formula	space group	functional	remark	result
K2MnF2Cl4	I4/mmm	PBEsol	another spin order may be lower	net magnetisation per formula unit 3.00 μB
Li4Ge3	C2/m	r²SCAN	-	magnetic moment 0.00 μB/formula unit
manganous oxide	R-3m	r²SCAN	-	net magnetic moment 0.00 μB per formula unit
Mn3Sn	Pm-3m	r2SCAN+rVV10	not the ground state	magnetic moment 11.08 μB per formula unit
VRh3O6	Cmmm	r²SCAN	another spin order may be lower	net moment 2.89 μB/formula unit
Be31InPTe31	Cm	r²SCAN	-	magnetic moment per formula unit 0.00 μB
Rb2Pd	Fm-3m	PBE	-	total magnetic moment per formula unit 0.00 μB
NaCdI3	Fmmm	HSE06	-	total moment μ_tot 0.00 μB per formula unit